Computed values

Formula	Space group	System	Theory	Remark	Result
LaPd2BiSb	P4/nmm	-	DFT (r2SCAN)	-	formation energy -0.86 eV per atom
Ni4S	P-421c	-	PET-OMat-S (machine-learned potential)	-	shear modulus (Hill average) 50.74 GPa; Young's modulus (Hill average) 138.4 GPa; elastic constant C11 248.1 GPa; elastic constant C12 127.3 GPa; elastic constant C13 133.6 GPa; elastic constant C33 241.5 GPa
Ca2CuAu4Ga3	P-4m2	-	DFT (r2SCAN)	-	unscreened plasma energy of free electrons 5.61 eV; least unscreened plasma energy over polarisations 4.72 eV; lowest plasmon 11.17 eV; plasmonic quality −ε1/ε2 at 633 nm 0.99; sunlight absorbed by an opaque piece 28 %; daylight through a 10 nm film 32 %
LaY2ScSe6	R3	-	DFT (r2SCAN)	-	powder d 6.31 pm/V; largest d with pump and harmonic polarised alike 9.17 pm/V; Miller ratio 0.032 pm/V
BaCuScTe3	Cmcm	(130) surface, ending in Cu over Ba, from the bulk band edges	hybrid DFT (HSE06)	-	surface ionization energy 4.10 eV
RbMn3Cr2S8	C2/m	-	DFT-PBEsol	-	calculated band gap 0.00 eV
Nd5As4O12Cl3	P2/c	-	DFT (r2SCAN)	4f levels left out	gap slope with pressure 33.7 meV/GPa; calculated gap slope with log volume -2.33 eV; hydrostatic bulk modulus 69.2 GPa
zinc-blende InP	F-43m	C on P's site next to a vacancy of In	hybrid DFT (HSE06)	C_P–v_In can rearrange into a lower defect; shallow levels aren't counted	lowest stable charge -3 e
Sc3RuIr2Ga3	P-62m	-	DFT-PBEsol	-	formation energy -0.78 eV per atom
NaIrS2	P-3m1	(10-10) surface, 9.4 Å thick film	PET-MAD-S 1.6+D3(BJ) (machine-learned potential)	-	surface energy 1.17 J/m²
ScPt6Cu	P4/mmm	-	DFT (r2SCAN)	-	electrons per atom (filled shells, Sc 3d) 1.9; band centre from the Fermi level (filled shells, Sc 3d) -3.19 eV; electrons per atom (filled shells, Pt 5d) 9.0; band centre from the Fermi level (filled shells, Pt 5d) -3.42 eV; electrons per atom (filled shells, Cu 3d) 9.7; band centre from the Fermi level (filled shells, Cu 3d) -2.21 eV
Ca2Ir5Ga4	Fmmm	-	DFT (r2SCAN)	-	bulk modulus 136 GPa
CuSeO4·H2O	P-1	-	DFT (r2SCAN)	-	highest phonon frequency 3567 cm-1; highest longitudinal phonon frequency at gamma 3567 cm-1; mean phonon frequency 682 cm-1; Debye temperature of the mean phonon frequency 1308 K; widest phonon gap 1656 cm-1; zero point energy 126.8 meV/atom
CdSO4·H2O	P2_1/c	N_O defect, Wyckoff 4e, x = 0.28, y = 0.1, z = 0.23	hybrid DFT (HSE06)	further charges may be stable	transition level above valence band (+1/-1) 2.10 eV; transition level below conduction band (+1/-1) 3.53 eV
Nb2Mn3Al	P6_3/mmc	double counting: fixed, bands: r2scan, kelvin: 600	r2SCAN+DMFT at 600 K with a fixed double counting	-	magnetic ions' share of the states at the poorer edge of the gap by DMFT, taken as 0 if there is no gap or a wide band sets it 0.00 %
melt-quenched amorphous Si:H (58 at.% Si and 42 at.% H, density 1.839 g/cm³)	-	-	r2SCAN+rVV10	a learned potential made the glass; this method failed its lab check; its conductivities tend to be low	Allen-Feldman thermal conductivity (600 K) 0.515 W/(m K)